WRuCu (I4mm), -2% biaxial strain in the (110) plane
functional: PBEsol+DMFT
electronic heat capacity coefficient γ: 8.730 mJ/(mol K²)

T′-La₄Ni₃O₈, pressure: 8 GPa
functional: PBEsol+DMFT
electronic heat capacity coefficient γ: 25.61 mJ/(mol K²)

TaMoRh₆ (P6̄m2)
functional: PBEsol+DMFT
electronic heat capacity coefficient γ: 15.472 mJ/(mol K²)

Pb2TiTaO6 (P4/mmm)
functional: PBEsol+DMFT
electronic heat capacity coefficient γ: 9.48 mJ/(mol K²)

Ta2Co (I4/mcm)
functional: PBEsol+DMFT
electronic heat capacity coefficient γ: 5.943 mJ/(mol K²)

L10 CoNi (P4/mmm)
functional: PBEsol+DMFT
electronic heat capacity coefficient γ: 39.10 mJ/(mol K²)

Sc4TiCd5 (P4/mmm), -0.5% biaxial strain in the (110) plane
functional: PBEsol+DMFT
electronic heat capacity coefficient γ: 29.45 mJ/(mol K²)

CaRhSi₃ (I4mm)
functional: PBEsol+DMFT
electronic heat capacity coefficient γ: 4.695 mJ/(mol K²)

FeB₂ (P6₃/mmc), (101̄0) face, thickness t = 9.6 Å
functional: PBEsol+DMFT
electronic heat capacity coefficient γ: 4.902 mJ/(mol K²)

CuBrCl (P2/m)
functional: PBEsol+DMFT
electronic heat capacity coefficient γ: 3.921 mJ/(mol K²)

CoPd₃ (R3̄m)
functional: PBEsol+DMFT
electronic heat capacity coefficient γ: 99.92 mJ/(mol K²)

NiSbSe (Pmn2₁)
functional: PBEsol+DMFT
electronic heat capacity coefficient γ: 5.976 mJ/(mol K²)